First-principles data

Task: estimate the r²SCAN with HSE06 band edges result for a Bi interstitial (Bi(i)) in Bi4V2O11 (P-1, no. 2) (at the chemical potential limit most favorable to the defect) (remark: further charges may be stable).
Answer: formation energy in the +3 charge state with the Fermi level at the valence band maximum -3.26 eV and formation energy in the +1 charge state with the Fermi level at the valence band maximum 1.78 eV

Q: What does r²SCAN with HSE06 band edges give for Cl on O's site in Zn4O(AsO4)2 (P21/c) (site 4e at 0.49 0.17 0.01, in the growth that favours it most)?
A: The formation energy in the +1 charge state with the Fermi level at the valence band maximum is -2.02 eV and the formation energy in the -1 charge state with the Fermi level at the valence band maximum is 4.98 eV.

Q: What does r²SCAN with HSE06 band edges give for a vacant As site (Va(As)) in LaAs2P3 (P2_1/m, no. 11) (at the chemical potential limit most favorable to the defect)?
A: The formation energy in the 0 charge state with the Fermi level at the valence band maximum is 0.99 eV and the formation energy in the -1 charge state with the Fermi level at the valence band maximum is 1.01 eV.

Task: estimate the r²SCAN with HSE06 band edges result for Ba on K's site in KY3F10 (Fm-3m) (in the growth that favours it most).
Answer: formation energy in the +1 charge state with the Fermi level at the valence band maximum -7.44 eV and formation energy in the -1 charge state with the Fermi level at the valence band maximum 8.57 eV

Q: What does r²SCAN with HSE06 band edges give for Cr on Ge's site in AgGeSiP3 (Cm) (in the growth that favours it most) (remark: further charges may be stable)?
A: The formation energy in the -1 charge state with the Fermi level at the valence band maximum is 1.03 eV, the formation energy in the -2 charge state with the Fermi level at the valence band maximum is 1.54 eV and the formation energy in the -3 charge state with the Fermi level at the valence band maximum is 2.51 eV.

Task: estimate the r²SCAN with HSE06 band edges result for a S interstitial (S(i)) in Al2CS (I-42d, no. 122) (at the chemical potential limit most favorable to the defect).
Answer: formation energy in the -2 charge state with the Fermi level at the valence band maximum 11.04 eV

Task: estimate the r²SCAN with HSE06 band edges result for a N-on-O substitution (N(O)) in ordered Mg0.5Cd0.5O (R-3m, no. 166) (at the chemical potential limit most favorable to the defect).
Answer: formation energy in the +2 charge state with the Fermi level at the valence band maximum 1.86 eV, formation energy in the 0 charge state with the Fermi level at the valence band maximum 3.69 eV and formation energy in the -1 charge state with the Fermi level at the valence band maximum 5.48 eV

Task: estimate the r²SCAN+rVV10 with HSE06 band edges result for a vacant S site (Va(S)) in Ag2GeTe2S (Cmc2_1, no. 36) (at the chemical potential limit most favorable to the defect) (remark: further charges may be stable).
Answer: formation energy in the -1 charge state with the Fermi level at the valence band maximum 1.42 eV and formation energy in the -2 charge state with the Fermi level at the valence band maximum 1.60 eV